crystal & space group & method & result \\
\hline
ZrMn2BC & No. 63 & DFT (r2SCAN) & avg. Bader vol. (Zr) 12.0 Å³; avg. Bader vol. (Mn) 10.3 Å³; avg. Bader vol. (B) 11.1 Å³; avg. Bader vol. (C) 11.9 Å³ \\
Sr2CoNpO6 & No. 14 & r²SCAN+U & avg. Bader vol. (Sr) 16.3 Å³; avg. Bader vol. (Co) 9.0 Å³; avg. Bader vol. (Np) 13.6 Å³; avg. Bader vol. (O) 13.5 Å³ \\
PrCo2Ge2 & No. 139 & DFT (r2SCAN) & avg. Bader vol. (Pr) 19.6 Å³; avg. Bader vol. (Co) 13.9 Å³; avg. Bader vol. (Ge) 18.5 Å³ \\
MgF2·2H2O & C2/m & r²SCAN+rVV10 & avg. Bader vol. (Mg) 4.5 Å³; avg. Bader vol. (O) 16.1 Å³; avg. Bader vol. (H) 1.6 Å³; avg. Bader vol. (F) 14.4 Å³ \\
Li3Ir2H9 & No. 194 & DFT (r2SCAN) & avg. Bader vol. (Li) 3.8 Å³; avg. Bader vol. (Ir) 22.3 Å³; avg. Bader vol. (H) 7.2 Å³ \\
ordered Ba1.5Sr0.5Ge & No. 72 & DFT (r2SCAN) & avg. Bader vol. (Ba) 34.7 Å³; avg. Bader vol. (Sr) 22.6 Å³; avg. Bader vol. (Ge) 54.8 Å³ \\
SrY3Al8 & No. 156 & DFT (r2SCAN) & avg. Bader vol. (Sr) 18.2 Å³; avg. Bader vol. (Y) 17.5 Å³; avg. Bader vol. (Al) 22.6 Å³ \\
Sc9In2Ga & No. 123 & DFT (r2SCAN) & avg. Bader vol. (Sc) 16.9 Å³; avg. Bader vol. (In) 39.9 Å³; avg. Bader vol. (Ga) 35.7 Å³ \\
La3NiBi & No. 62 & r²SCAN+rVV10 & avg. Bader vol. (La) 26.7 Å³; avg. Bader vol. (Ni) 28.2 Å³; avg. Bader vol. (Bi) 44.1 Å³ \\
Na3Ca2RuO6 & No. 12 & DFT (r2SCAN) & avg. Bader vol. (Na) 8.3 Å³; avg. Bader vol. (Ca) 11.4 Å³; avg. Bader vol. (Ru) 10.2 Å³; avg. Bader vol. (O) 15.4 Å³ \\
Hf6MoPd & No. 139 & DFT (r2SCAN) & avg. Bader vol. (Hf) 19.4 Å³; avg. Bader vol. (Mo) 22.4 Å³; avg. Bader vol. (Pd) 22.2 Å³ \\
ordered Cu3Ge0.25Si0.75 & No. 123 & DFT (r2SCAN) & avg. Bader vol. (Cu) 11.2 Å³; avg. Bader vol. (Ge) 14.8 Å³; avg. Bader vol. (Si) 13.4 Å³ \\
K2Zr2O5 & Pnna & DFT (r2SCAN) & avg. Bader vol. (K) 18.8 Å³; avg. Bader vol. (Zr) 10.4 Å³; avg. Bader vol. (O) 15.9 Å³ \\
CuGa2AsSe2 & No. 36 & DFT (r2SCAN) & avg. Bader vol. (Cu) 15.9 Å³; avg. Bader vol. (Ga) 16.2 Å³; avg. Bader vol. (As) 27.1 Å³; avg. Bader vol. (Se) 29.8 Å³ \\
ernstburkeite (C2H30MgO18S2) & - & r²SCAN+rVV10 & avg. Bader vol. (Mg) 4.5 Å³; avg. Bader vol. (H) 2.8 Å³; avg. Bader vol. (C) 11.6 Å³; avg. Bader vol. (O) 19.5 Å³; avg. Bader vol. (S) 5.2 Å³ \\
Cs8Au3Br4Cl & No. 166 & r²SCAN+rVV10 & avg. Bader vol. (Cs) 40.5 Å³; avg. Bader vol. (Au) 50.6 Å³; avg. Bader vol. (Br) 48.2 Å³; avg. Bader vol. (Cl) 41.4 Å³ \\
AgPt2F11 & No. 140 & DFT (r2SCAN) & avg. Bader vol. (Ag) 17.2 Å³; avg. Bader vol. (Pt) 11.5 Å³; avg. Bader vol. (F) 13.8 Å³ \\
Zr5AlPb2 & No. 140 & DFT (r2SCAN) & avg. Bader vol. (Zr) 18.7 Å³; avg. Bader vol. (Al) 22.6 Å³; avg. Bader vol. (Pb) 31.3 Å³ \\
K2NaInBr4 & P2/m & r²SCAN+rVV10 & avg. Bader vol. (K) 21.7 Å³; avg. Bader vol. (Na) 10.6 Å³; avg. Bader vol. (In) 30.8 Å³; avg. Bader vol. (Br) 44.8 Å³ \\
La3CoPd & P21/c & DFT (r2SCAN) & avg. Bader vol. (La) 26.5 Å³; avg. Bader vol. (Co) 20.5 Å³; avg. Bader vol. (Pd) 32.0 Å³ \\
Co6AlGe & P4/mmm & DFT (r2SCAN) & avg. Bader vol. (Co) 12.2 Å³; avg. Bader vol. (Al) 5.7 Å³; avg. Bader vol. (Ge) 13.4 Å³ \\
Ac2AgNiO6 & No. 14 & r²SCAN+U & avg. Bader vol. (Ag) 11.9 Å³; avg. Bader vol. (Ni) 7.3 Å³; avg. Bader vol. (Ac) 20.3 Å³; avg. Bader vol. (O) 11.8 Å³ \\
Ca6LaZn2 & No. 12 & DFT (r2SCAN) & avg. Bader vol. (Ca) 26.9 Å³; avg. Bader vol. (La) 41.1 Å³; avg. Bader vol. (Zn) 53.9 Å³ \\
NaTlBaO3 & No. 15 & DFT (r2SCAN) & avg. Bader vol. (Na) 8.2 Å³; avg. Bader vol. (Tl) 18.1 Å³; avg. Bader vol. (Ba) 24.1 Å³; avg. Bader vol. (O) 15.8 Å³ \\